First-principles data

palladium gold fluoride Pd2AuF6 [C2/m] by r2SCAN+rVV10 => hole effective mass at 2 degrees from the direction perpendicular to the ab plane 1.5 m_0, hole effective mass along [010] 2.4 m_0, effective hole mass along a direction 2° from the a axis 7.2 m_0
thallium cadmium telluride Tl2CdTe2 [P21/c] by r2SCAN+rVV10 => calculated VBM–CBM gap 1.24 eV
potassium tin oxide K4SnO4 [P-1], Er_K, site 2i at 0.27 0.01 0.94, in the growth that favours it most by r2SCAN with HSE06 band edges (remark: further charges may be stable) => energy of defect formation with the Fermi level at the gap centre 0.13 eV
calcium gallium antimonide Ca5Ga2Sb6 [Pbam], v_Sb, site 4h at 0.02 0.4 0.5, in the growth that favours it most by r2SCAN+rVV10 with HSE06 band edges (remark: further charges may be stable) => energy of defect formation with the Fermi level at the gap centre 0.77 eV
lithium lanthanum yttrium telluride Li2LaYTe4 [P2/m] by r2SCAN+rVV10 shifted to the HSE06 gap => n(589 nm) for E ⊥ bc 3.06, nb(589 nm) 3.22, index of refraction along c at a wavelength of 589 nm 3.24
cesium cobalt fluoride Cs2CoF6 [Fm-3m] by r2SCAN+U => vibrational Helmholtz free energy at 50 K 47 meV/atom, vibrational Helmholtz free energy at 100 K 42 meV/atom, vibrational Helmholtz free energy at 200 K 23 meV/atom, vibrational Helmholtz free energy at 298 K -5 meV/atom, vibrational Helmholtz free energy at 600 K -129 meV/atom, vibrational Helmholtz free energy at 1000 K -352 meV/atom
TiVPtZn [F-43m] by r2SCAN meta-GGA => bandgap calculated with spin–orbit coupling (SOC) 0.00 eV
Cr-Fe-Rh compound CrFe2Rh [I4/mmm] by MACE-MPA-0 (machine-learned potential) => single-crystal elastic constant C44 122.8 GPa, νH 0.259, longitudinal wave speed cL in a polycrystal 5.449 km s⁻¹, isotropic aggregate VS 3.108 km s⁻¹, ΘD (elastic) 443.8 K
BiMnO2F [Cc] by r2SCAN+rVV10 => volume per atom 14.0 Å³ per atom
lead palladium chloride Pb2PdCl6 [P21/c] by r2SCAN+rVV10 => average on-site force constant of Pb 53 N/m, average on-site force constant of Pd 221 N/m, average on-site force constant of Cl 70 N/m
low-temperature NaTiSi2O6 pyroxene by r2SCAN+U => hull distance 0.0 meV/atom, mass per unit volume 3.35 g cm⁻³
V5Ni [Cmmm], (010) surface, 18.1 Å film by r2SCAN meta-GGA => nearest-neighbor distance averaged over all atoms 2.466 Å, separation of the film's two opposite outermost atomic planes 15.96 Å, shortest interatomic distance d_min 2.419 Å
LaNdH2I4 [P-6m2] by HSE06 hybrid DFT (remark: 4f levels left out) => calculated lowest direct bandgap 3.85 eV, bandgap calculated with spin–orbit coupling (SOC) 3.63 eV, calculated spin-orbit-corrected direct band-gap energy 3.72 eV
lanthanum scandium telluride La3ScTe6 [Pnnm] by r2SCAN+rVV10 => conduction-band effective mass 0.42 m_0
Nb-Mo-W-Al compound Nb2Mo2WAl [Cm] by PET-OMat-S (machine-learned potential) => heat of formation -0.06 eV atom⁻¹
Li4NCl [R-3m], -0.5% biaxial strain in the (0001) plane by DFT (PBEsol) => min. optical phonon freq. at Γ (imag. as negative) 138.7 1/cm, lattice thermal conductivity (κxx + κyy + κzz)/3 at 300 K 3.388 W/mK, lattice thermal conductivity κ⊥ (normal to c) at 300 K 3.713 W/mK, κL,c(300 K) 2.737 W/mK, directionally averaged lattice thermal conductivity at 300 K without isotope scattering 3.427 W/mK